When Ca2Ag6Al3 [R-3c] is calculated with r2SCAN, the permittivity at 633 nm (ε1) is -13 and the permittivity at 633 nm (ε2) is 17.

When Mg3Cd8Zn4SnTe16 [I-4] is calculated with G0W0 with spin-orbit coupling, the calculated band gap is 0.99 eV.

When an YCuS2(100)/KCl(100) stack is calculated with r2SCAN+rVV10, the work of separation is 0.30 J/m², the shortest distance across is 2.72 Å and the interface dipole is 1.58 eV.

We ran r2SCAN on the (130) facet of strontium yttrium oxide (SrY2O4) [Cmcm] (SrO termination above 2 O) and found that its filled surface states above valence top is 0.38 eV and its tensile surface stress averaged over directions is 1.9 N/m.

When CsMnScS3 [Cmcm] is calculated with r2SCAN+rVV10, the mean Bader charge (Cs) is 0.82 e, the mean Bader charge (Mn) is 1.12 e, the mean Bader charge (Sc) is 1.87 e and the mean Bader charge (S) is -1.27 e.

We ran r2SCAN+rVV10 on ordered BaTe0.25S0.75 [Cmmm] and found that its highest phonon frequency is 238 cm-1, its highest longitudinal phonon frequency at gamma is 238 cm-1, its mean phonon frequency is 117 cm-1, its Debye temperature of the mean phonon frequency is 224 K, its widest phonon gap is 0 cm-1 and its zero point energy is 21.7 meV/atom.

We ran r2SCAN+SOC on C16H18Cl2O2Sn [P-1] and found that its valence spin splitting is 0.00 meV, its valence spin splitting coefficient α is 0.00 eV Å, its conduction spin splitting is 0.00 meV and its conduction spin splitting coefficient α is 0.00 eV Å.

When LaNiPdSbAs [P4/nmm] is calculated with r2SCAN, the plasma frequency is 3.57 eV, the rms Fermi velocity is 5.01 ×10⁵ m/s, the resistivity times mean free path is 20.5 ×10⁻¹⁶ Ω m², the lowest plasma frequency is 3.29 eV, the highest plasma frequency is 3.70 eV and the resistivity times mean free path along best axis is 18.2 ×10⁻¹⁶ Ω m².

When LaAu2Zn2 [I4/mmm] (+0.5% uniaxial strain along [001]) is calculated with HISS+SOC, the density of states within about 0.2 eV of the Fermi level is 0.464 states/eV per atom, the energy relative to the unstrained cell is 0.085 meV/atom and the uniaxial stress, positive in tension is 0.277 GPa.

We ran r2SCAN on Sr2ZnAgP2 [P-6m2] and found that its resistivity times mean free path, ρλ (along c) is 80.36 10⁻¹⁶ Ω m².

When RhPtZnSn [Pmmm] is calculated with HSE06 (remark: without LO-TO splitting), the highest zone-center phonon frequency is 208 cm-1.

When KTi2F7 [P2/m] is calculated with r2SCAN+U (remark: without LO-TO splitting), the highest zone-center phonon frequency is 557 cm-1.

When MoTeO6 [Pc] is calculated with r2SCAN, the volume is 12.1 Å³/atom.

When FePTe [P2_1/c] (constrained to the FeAsTe lattice) is calculated with PET-OMat-S (machine-learned potential), the lowest optical phonon at the zone centre (negative if imaginary) is 98.64 cm⁻¹.

When CrF3 [R-3] is calculated with r2SCAN+U+rVV10, the site moments (Cr) is 2.42 μB. In the lab, CrF3 (rhombohedral VF3 type, R-3c) shows an ordered moment of 3 μB (for Cr, neutron diffraction).

When NiAu2InO6 [C2/c] is calculated with r2SCAN+U and HSE06, the strongest infrared line is 658 cm-1, the strongest infrared line's intensity is 763 km/mol, the total infrared intensity is 4396 km/mol and the highest polar longitudinal frequency is 767 cm-1.

When NiAs-type SnCu is calculated with BEEF-vdW (remark: without LO-TO splitting), the highest zone-center phonon frequency is 205 cm-1.

We ran r2SCAN on Y3Fe6Al2 [Im-3m] and found that its net magnetic moment is 1.20 μB/atom.

When Zn3In2O6 [P2_1/m] is calculated with r2SCAN, the bulk modulus is 144 GPa.

We ran PBEsol on cubic perovskite STO and found that its median energy of the optical transitions is 5.467 eV.

We ran r2SCAN+rVV10 on CsRu(NH3)6(ClO4)2Cl2 [R-3] and found that its electrons per atom (filled shells, Cs 5p) is 6.0, its band centre from the valence band top (filled shells, Cs 5p) is -6.88 eV, its electrons per atom (filled shells, Ru 4d) is 6.4, its band centre from the valence band top (filled shells, Ru 4d) is -1.72 eV, its electrons per atom (filled shells, O 2p) is 4.7 and its band centre from the valence band top (filled shells, O 2p) is -4.37 eV.

When zircon-type lutetium orthovanadate is calculated with G0W0 from r2SCAN (with r2SCAN's spin-orbit coupling added), the calculated least direct gap by G0W0 with spin-orbit coupling is 5.15 eV and the calculated excess of the least direct gap over the band gap by G0W0 with spin-orbit coupling is 0.00 eV.

We ran r2SCAN+rVV10 on C11H19ClNNbOSi [P-1] and found that its shear modulus is 6.4 GPa, its Young's modulus is 16.1 GPa, its Poisson ratio is 0.25, its density is 1.61 g/cm³, its hydrostatic bulk modulus is 10.1 GPa and its universal anisotropy index is 0.79.

We ran r2SCAN with HSE06 band edges on O vacancy in Sr2Zn2O2SeS [P3m1] (site 1c at 2/3 1/3 0.94) (remark: further charges may be stable) and found that its zero phonon line (hole capture at charge 0) is 1.56 eV, its relaxation energy (hole capture at charge 0) is 0.73 eV, its mean phonon energy (hole capture at charge 0) is 23 meV, its lower bound on the Huang Rhys factor (hole capture at charge 0) is 32.5, its classical barrier to nonradiative capture (hole capture at charge 0) is 0.23 eV and its emission peak if radiative (hole capture at charge 0) is 0.83 eV.